DFT results

## In₂SnAs [P6₃/mmc]
HSE06 results
unit cell volume: 206.4 Å³
number of formula units Z: 2

## Zr₂CN [P3̄m1]
LDA results
unit cell volume: 48.08 Å³
number of formula units Z: 1
volume per atom: 12.02 Å³

## Ba₂YbPuO₆ [C2/m]
r2SCAN results
unit-cell volume (20 atoms): 319.4 Å³

## NaCdZr₂F₁₁ [C2/m]
r2SCAN results
unit cell volume: 461.1 Å³
number of atoms in the cell: 30

## Hg₂SiGe₂ [Cm]
r2SCAN results
unit cell volume (20 atoms): 491.7 Å³

## GeSc₂Te₄ [I4̄m2]
r2SCAN results
cell volume: 408.4 Å³
number of formula units Z: 2

## K₂Li₂TiS₄ [C222]
SCAN+rVV10 results
volume of the unit cell (Z = 2): 422.3 Å³

## CdZn₃S₃Te [Cm]
PET-OMat-S (machine-learned potential) results
cell volume V: 383.1 Å³
number of formula units Z: 2

## In₂SbAs [P4̄m2]
MACE-MPA-0 (machine-learned potential) results
cell volume V: 262.7 Å³
number of formula units Z: 2
volume per atom: 32.84 Å³

## TlCuHfSe₃ [Cmcm]
r2SCAN+rVV10 results
unit cell volume (24 atoms): 557.3 Å³

## NpMn₂Si₂ [I4/mmm]
PET-OMat-S (machine-learned potential) results
remark: doubtful: it relaxed to a cell whose proportions differ from the given one's by over 8%
volume of the conventional unit cell: 151.1 Å³
number of formula units Z: 2

## Li₃Ag₂FeCl₈ [C2/m]
r2SCAN+U results
volume of the conventional unit cell: 576.8 Å³
number of atoms in the cell: 28